Calculated properties

Formula & Method & Interfacial energy per unit area (γ_int) [J/m²] \\
\hline
diamond(100) covered by CuTe & r²SCAN & 4.54 \\
6H-SiC(000-1) covered by ScNiSi & r²SCAN & 1.79 \\
Si(100) covered by CoAl & r²SCAN & 1.01 \\
GaN(0001) covered by Pd5In3 & r²SCAN & 1.75 \\
BP(001) covered by RuB2 & r²SCAN & 2.00 \\
Ga2AsP(001) covered by TiSi2 & r²SCAN & 1.10 \\
CdZnTe2(001) covered by LaCu2 & r²SCAN & -0.98 \\
3C-SiC(110) covered by Mo2B & r²SCAN & 2.88 \\
YGa on Si(001) & r²SCAN & 0.09 \\
PtGe on Si(001) & r²SCAN & 0.32 \\
Si(111) covered by LuSi, with Te segregation & r²SCAN & 0.92 \\
WSi2 on Si(110), with segregated Be & r²SCAN & 1.60 \\
Ta5Si3 on Si(001), with segregated Ca & r²SCAN & 1.23 \\
GaN(10-10) covered by PdH & r²SCAN & 0.85 \\
Si(110) covered by Ti5Si3 & r²SCAN & 0.701 \\
SiGe(110) covered by Sr5Ge3 & r²SCAN & 0.463 \\
In2AsP(001) covered by Ca & r²SCAN & -3.73 \\
Ca on Ge(001) & r²SCAN & -2.13 \\
PtSn4 on Ge(001) & r²SCAN & 0.62 \\
SiGe(110) covered by ZrIr3 & r²SCAN & -0.08 \\
Eu on ZnTe(001) & r²SCAN & -4.25 \\
Hf3Rh5 on O-terminated diamond(111) & r²SCAN & -4.31 \\
Gd3Si5 on Si(001), with segregated Zr & r²SCAN & 0.66 \\
Gd3Si5 on Si(111), with segregated Sb & r²SCAN & 0.44 \\